DFT results

r²SCAN+rVV10 run on Fr2KYCl6 [Fm-3m] finished: highest-frequency Cl NQR line = 2.27 MHz